Calculated properties

the magnesium gallium telluride MgGa2Te4 (P-42m, No. 111) was studied in PBEsol, where its min. optical phonon freq. at Γ (imag. as negative) equals 50.96 cm⁻¹, its directionally averaged linear coefficient of thermal expansion (CTE) at room temperature equals 7.142 10⁻⁶/K, its Grüneisen coefficient at a temperature of 300 K equals 0.521, its Cp (300 K) equals 167.65 J/(mol K) and its third-law entropy at 298.15 K equals 294.98 J/(mol K). Within PBEsol, trigonal BaSi2 (P-3m1) is found to have a min. optical phonon freq. at Γ (imag. as negative) of 145.3 cm⁻¹, a directionally averaged linear coefficient of thermal expansion (CTE) at room temperature of 10.51 10⁻⁶/K, a linear thermal expansivity normal to the c-axis at room temperature of 12.16 10⁻⁶/K, a CTE ∥ c at room temperature of 7.213 10⁻⁶/K, a Grüneisen coefficient at a temperature of 300 K of 1.143 and a Cp (300 K) of 69.72 J/(mol K). When BaSi2 (Pnma) is measured, the linear thermal expansion coefficient is 8.2 10⁻⁶/K (293 to 923 K). the Ta-Au compound TaAu (Pmmn, No. 59) was studied in r2SCAN, where its min. optical phonon freq. at Γ (imag. as negative) equals 100.2 cm⁻¹, its directionally averaged linear coefficient of thermal expansion (CTE) at room temperature equals 8.292 10⁻⁶/K, its Grüneisen coefficient at a temperature of 300 K equals 2.238, its Cp (300 K) equals 49.98 J/(mol K) and its third-law entropy at 298.15 K equals 82.62 J/(mol K). Within PET-OMAD-S (machine-learned potential), Sc2AsSe (Pmmn) is found to have a min. optical phonon freq. at Γ (imag. as negative) of 91.35 cm⁻¹, a directionally averaged linear coefficient of thermal expansion (CTE) at room temperature of 10.86 10⁻⁶/K, a Grüneisen coefficient at a temperature of 300 K of 1.418, a Cp (300 K) of 94.40 J/(mol K) and a third-law entropy at 298.15 K of 121.92 J/(mol K). the magnesium cadmium oxide MgCdO2 (I-42d, No. 122) was studied in r2SCAN, where its min. optical phonon freq. at Γ (imag. as negative) equals 101.9 cm⁻¹, its directionally averaged linear coefficient of thermal expansion (CTE) at room temperature equals 3.207 10⁻⁶/K, its Grüneisen coefficient at a temperature of 300 K equals 0.480, its Cp (300 K) equals 78.44 J/(mol K) and its third-law entropy at 298.15 K equals 86.60 J/(mol K). Within r2SCAN, Ge3HfO8 (P2/m) is found to have a min. optical phonon freq. at Γ (imag. as negative) of 117.2 cm⁻¹, a directionally averaged linear coefficient of thermal expansion (CTE) at room temperature of 4.051 10⁻⁶/K, a Grüneisen coefficient at a temperature of 300 K of 1.025, a Cp (300 K) of 212.5 J/(mol K) and a third-law entropy at 298.15 K of 186.6 J/(mol K). Within PBEsol, scheelite-type scandium vanadate (ScVO4) (I4_1/a, No. 88) is found to have a min. optical phonon freq. at Γ (imag. as negative) of 170.9 cm⁻¹, a directionally averaged linear coefficient of thermal expansion (CTE) at room temperature of 6.713 10⁻⁶/K, a Grüneisen coefficient at a temperature of 300 K of 1.158, a Cp (300 K) of 111.00 J/(mol K) and a third-law entropy at 298.15 K of 102.96 J/(mol K). Experimentally, ScVO4 (zircon, I41/amd) has a linear thermal expansion coefficient of 4.05 10⁻⁶/K (along a, 293 to 1473 K, high-temperature XRD). Within PET-OMAD-S (machine-learned potential), the Zr-Ir-Bi compound ZrIrBi (F-43m, No. 216) is found to have a min. optical phonon freq. at Γ (imag. as negative) of 142.3 cm⁻¹, a directionally averaged linear coefficient of thermal expansion (CTE) at room temperature of 6.301 10⁻⁶/K, a Grüneisen coefficient at a temperature of 300 K of 1.400, a Cp (300 K) of 72.60 J/(mol K) and a third-law entropy at 298.15 K of 115.35 J/(mol K). CaPd2Ga3 (P6/mmm) was studied in PET-OMAD-S (machine-learned potential), where its min. optical phonon freq. at Γ (imag. as negative) equals 30.45 cm⁻¹, its directionally averaged linear coefficient of thermal expansion (CTE) at room temperature equals 15.08 10⁻⁶/K, its linear thermal expansivity normal to the c-axis at room temperature equals 18.03 10⁻⁶/K, its CTE ∥ c at room temperature equals 9.174 10⁻⁶/K, its Grüneisen coefficient at a temperature of 300 K equals 1.820 and its Cp (300 K) equals 147.54 J/(mol K). Within PET-OMAD-S (machine-learned potential), L12 Cu3Al (Pm-3m, No. 221) is found to have a min. optical phonon freq. at Γ (imag. as negative) of 160.0 cm⁻¹, a directionally averaged linear coefficient of thermal expansion (CTE) at room temperature of 21.72 10⁻⁶/K, a Grüneisen coefficient at a temperature of 300 K of 2.754, a Cp (300 K) of 98.12 J/(mol K) and a third-law entropy at 298.15 K of 124.56 J/(mol K). In experiments on Cu3Al (phase not stated), the heat capacity is 97.24 J/(mol K) (290 to 373 K, mean over 17-100 C). Zr2PtPdSi2 (Pmn21) was studied in PBEsol, where its min. optical phonon freq. at Γ (imag. as negative) equals 89.20 cm⁻¹, its directionally averaged linear coefficient of thermal expansion (CTE) at room temperature equals 7.662 10⁻⁶/K, its Grüneisen coefficient at a temperature of 300 K equals 1.863, its Cp (300 K) equals 136.80 J/(mol K) and its third-law entropy at 298.15 K equals 168.84 J/(mol K). the scandium indium aluminum nitride ScInAl2N4 (I-4, No. 82) was studied in PET-OMAD-S (machine-learned potential), where its min. optical phonon freq. at Γ (imag. as negative) equals 170.3 cm⁻¹, its directionally averaged linear coefficient of thermal expansion (CTE) at room temperature equals 3.300 10⁻⁶/K, its Grüneisen coefficient at a temperature of 300 K equals 0.698, its Cp (300 K) equals 139.92 J/(mol K) and its third-law entropy at 298.15 K equals 122.56 J/(mol K). silver gallium telluride (AgGaTe2) (P-4m2, No. 115) was studied in PET-OMAD-S (machine-learned potential), where its min. optical phonon freq. at Γ (imag. as negative) equals 41.54 cm⁻¹, its directionally averaged linear coefficient of thermal expansion (CTE) at room temperature equals 7.548 10⁻⁶/K, its Grüneisen coefficient at a temperature of 300 K equals 0.790, its Cp (300 K) equals 97.24 J/(mol K) and its third-law entropy at 298.15 K equals 178.16 J/(mol K). In the lab, AgGaTe2 (I-42d) shows a linear thermal expansion coefficient of 4.2 10⁻⁶/K and a standard entropy of 186.8 J/(mol K) (298 K, EMF). β-tellurium trioxide (TeO3) (at 2 GPa) was studied in r2SCAN, where its min. optical phonon freq. at Γ (imag. as negative) equals 230.7 cm⁻¹, its directionally averaged linear coefficient of thermal expansion (CTE) at room temperature equals 6.632 10⁻⁶/K, its linear thermal expansivity normal to the c-axis at room temperature equals 7.686 10⁻⁶/K, its CTE ∥ c at room temperature equals 4.526 10⁻⁶/K, its Grüneisen coefficient at a temperature of 300 K equals 0.891 and its Cp (300 K) equals 70.24 J/(mol K). the tantalum titanium carbide Ta2TiC3 (I4/mmm, No. 139) was studied in PET-OMAD-S (machine-learned potential), where its min. optical phonon freq. at Γ (imag. as negative) equals 125.1 cm⁻¹, its directionally averaged linear coefficient of thermal expansion (CTE) at room temperature equals 4.683 10⁻⁶/K, its Grüneisen coefficient at a temperature of 300 K equals 1.460, its Cp (300 K) equals 108.30 J/(mol K) and its third-law entropy at 298.15 K equals 112.14 J/(mol K). Within PBEsol, Mg5S4Se (I4/mmm, No. 139) is found to have a min. optical phonon freq. at Γ (imag. as negative) of 76.71 cm⁻¹, a directionally averaged linear coefficient of thermal expansion (CTE) at room temperature of 15.25 10⁻⁶/K, a Grüneisen coefficient at a temperature of 300 K of 1.641, a Cp (300 K) of 232.7 J/(mol K) and a third-law entropy at 298.15 K of 278.2 J/(mol K). Within r2SCAN, Ti2MoNi (P4/mmm) is found to have a min. optical phonon freq. at Γ (imag. as negative) of 111.3 cm⁻¹, a directionally averaged linear coefficient of thermal expansion (CTE) at room temperature of 8.197 10⁻⁶/K, a linear thermal expansivity normal to the c-axis at room temperature of 9.794 10⁻⁶/K, a CTE ∥ c at room temperature of 5.002 10⁻⁶/K, a Grüneisen coefficient at a temperature of 300 K of 1.550 and a Cp (300 K) of 96.40 J/(mol K). the Nb-Cr-Mn compound Nb2CrMn (Fm-3m, No. 225) was studied in r2SCAN, where its min. optical phonon freq. at Γ (imag. as negative) equals 236.9 cm⁻¹, its directionally averaged linear coefficient of thermal expansion (CTE) at room temperature equals 5.957 10⁻⁶/K, its Grüneisen coefficient at a temperature of 300 K equals 1.502, its Cp (300 K) equals 93.80 J/(mol K) and its third-law entropy at 298.15 K equals 106.24 J/(mol K). Within r2SCAN, half-Heusler TaCoSn is found to have a min. optical phonon freq. at Γ (imag. as negative) of 183.1 cm⁻¹, a directionally averaged linear coefficient of thermal expansion (CTE) at room temperature of 6.566 10⁻⁶/K, a Grüneisen coefficient at a temperature of 300 K of 1.595, a Cp (300 K) of 70.23 J/(mol K) and a third-law entropy at 298.15 K of 92.07 J/(mol K). the Ni-Au-Sn compound Ni2AuSn (Fm-3m, No. 225) was studied in r2SCAN, where its min. optical phonon freq. at Γ (imag. as negative) equals 133.2 cm⁻¹, its directionally averaged linear coefficient of thermal expansion (CTE) at room temperature equals 17.41 10⁻⁶/K, its Grüneisen coefficient at a temperature of 300 K equals 3.118, its Cp (300 K) equals 102.32 J/(mol K) and its third-law entropy at 298.15 K equals 164.96 J/(mol K). MgCd3S4 (P-43m) was studied in r2SCAN, where its min. optical phonon freq. at Γ (imag. as negative) equals 54.28 cm⁻¹, its directionally averaged linear coefficient of thermal expansion (CTE) at room temperature equals 4.332 10⁻⁶/K, its Grüneisen coefficient at a temperature of 300 K equals 0.515, its Cp (300 K) equals 182.96 J/(mol K) and its third-law entropy at 298.15 K equals 267.12 J/(mol K). Within PBEsol, VW (Cmme) is found to have a min. optical phonon freq. at Γ (imag. as negative) of 105.3 cm⁻¹, a directionally averaged linear coefficient of thermal expansion (CTE) at room temperature of 5.646 10⁻⁶/K, a Grüneisen coefficient at a temperature of 300 K of 1.607, a Cp (300 K) of 47.56 J/(mol K) and a third-law entropy at 298.15 K of 58.04 J/(mol K). Within PBEsol, HgAg2SiS4 (I-42m, No. 121) is found to have a min. optical phonon freq. at Γ (imag. as negative) of 24.97 cm⁻¹, a directionally averaged linear coefficient of thermal expansion (CTE) at room temperature of 3.938 10⁻⁶/K, a Grüneisen coefficient at a temperature of 300 K of 0.469, a Cp (300 K) of 179.92 J/(mol K) and a third-law entropy at 298.15 K of 292.64 J/(mol K). Within PET-OMAD-S (machine-learned potential), Ba3SSe2 (P-3m1, No. 164) is found to have a min. optical phonon freq. at Γ (imag. as negative) of 60.46 cm⁻¹, a directionally averaged linear coefficient of thermal expansion (CTE) at room temperature of 15.29 10⁻⁶/K, a linear thermal expansivity normal to the c-axis at room temperature of 12.51 10⁻⁶/K, a CTE ∥ c at room temperature of 20.86 10⁻⁶/K, a Grüneisen coefficient at a temperature of 300 K of 1.549 and a Cp (300 K) of 149.34 J/(mol K). Within r2SCAN, the barium rhodium niobium oxide Ba2RhNbO6 (Fm-3m, No. 225) is found to have a min. optical phonon freq. at Γ (imag. as negative) of 124.8 cm⁻¹, a directionally averaged linear coefficient of thermal expansion (CTE) at room temperature of 7.446 10⁻⁶/K, a Grüneisen coefficient at a temperature of 300 K of 1.572, a Cp (300 K) of 202.0 J/(mol K) and a third-law entropy at 298.15 K of 214.5 J/(mol K). Within PBEsol, the calcium ruthenium hydride Ca2RuH6 (Fm-3m, No. 225) is found to have a min. optical phonon freq. at Γ (imag. as negative) of 188.3 cm⁻¹, a directionally averaged linear coefficient of thermal expansion (CTE) at room temperature of 15.48 10⁻⁶/K, a Grüneisen coefficient at a temperature of 300 K of 1.406, a Cp (300 K) of 112.23 J/(mol K) and a third-law entropy at 298.15 K of 107.91 J/(mol K). the gallium aluminum antimonide Ga2Al3Sb5 (Imm2, No. 44) was studied in r2SCAN, where its min. optical phonon freq. at Γ (imag. as negative) equals 52.66 cm⁻¹, its directionally averaged linear coefficient of thermal expansion (CTE) at room temperature equals 4.993 10⁻⁶/K, its Grüneisen coefficient at a temperature of 300 K equals 0.627, its Cp (300 K) equals 231.8 J/(mol K) and its third-law entropy at 298.15 K equals 347.5 J/(mol K). the Nb-Al compound NbAl (P6_3/mmc, No. 194) was studied in r2SCAN, where its min. optical phonon freq. at Γ (imag. as negative) equals 101.4 cm⁻¹, its directionally averaged linear coefficient of thermal expansion (CTE) at room temperature equals 6.727 10⁻⁶/K, its linear thermal expansivity normal to the c-axis at room temperature equals 7.197 10⁻⁶/K, its CTE ∥ c at room temperature equals 5.788 10⁻⁶/K, its Grüneisen coefficient at a temperature of 300 K equals 1.345 and its Cp (300 K) equals 46.60 J/(mol K). the Mg-Zr-Al compound MgZr2Al (P4/mmm, No. 123) was studied in r2SCAN, where its min. optical phonon freq. at Γ (imag. as negative) equals 113.8 cm⁻¹, its directionally averaged linear coefficient of thermal expansion (CTE) at room temperature equals 9.302 10⁻⁶/K, its Grüneisen coefficient at a temperature of 300 K equals 1.203, its Cp (300 K) equals 95.12 J/(mol K) and its third-law entropy at 298.15 K equals 120.64 J/(mol K). Within PBEsol, pyrite-type SnO2 (Pa-3) is found to have a min. optical phonon freq. at Γ (imag. as negative) of 93.42 cm⁻¹, a directionally averaged linear coefficient of thermal expansion (CTE) at room temperature of 5.155 10⁻⁶/K, a Grüneisen coefficient at a temperature of 300 K of 1.165, a Cp (300 K) of 56.94 J/(mol K) and a third-law entropy at 298.15 K of 55.83 J/(mol K). In experiments on SnO2 (P42/mnm), the standard entropy is 49 J/(mol K) (298 K). In experiments on SnO2 (cassiterite, P42/mnm), the heat capacity is 52.59 J/(mol K) (298 K). In experiments on SnO2 (phase not stated), the linear thermal expansion coefficient is 4 10⁻⁶/K (approximate, below 300 C). In experiments on SnO2 (rutile, P42/mnm), the Grüneisen parameter is 0.892 (298 K, thermodynamic, from measured expansion, bulk modulus and heat capacity). CdAlSbSe (R3m, No. 160) was studied in PBEsol, where its min. optical phonon freq. at Γ (imag. as negative) equals 41.27 cm⁻¹, its directionally averaged linear coefficient of thermal expansion (CTE) at room temperature equals 5.569 10⁻⁶/K, its Grüneisen coefficient at a temperature of 300 K equals 0.640, its Cp (300 K) equals 93.80 J/(mol K) and its third-law entropy at 298.15 K equals 151.20 J/(mol K). Within PBEsol, KLiS (P4/nmm) is found to have a min. optical phonon freq. at Γ (imag. as negative) of 110.8 cm⁻¹, a directionally averaged linear coefficient of thermal expansion (CTE) at room temperature of 26.80 10⁻⁶/K, a linear thermal expansivity normal to the c-axis at room temperature of 28.13 10⁻⁶/K, a CTE ∥ c at room temperature of 24.13 10⁻⁶/K, a Grüneisen coefficient at a temperature of 300 K of 1.372 and a Cp (300 K) of 69.93 J/(mol K).